Compound	Space group	Theory	Result
Sc2Ni2Sn	Cmmm	r2SCAN meta-GGA	unit cell volume 173.2 Å³; number of formula units Z 2
FrKBr2	R-3m, #166	vdW-DF2	unit cell volume (hexagonal axes, Z = 3) 539.8 Å³
wurtzite ZnTe	P63mc, #186	DFT-LDA	unit cell volume (Z = 2) 106.6 Å³
KCoMnF6	I-4m2, #119	r²SCAN+U	unit cell volume 251.8 Å³; number of formula units Z 2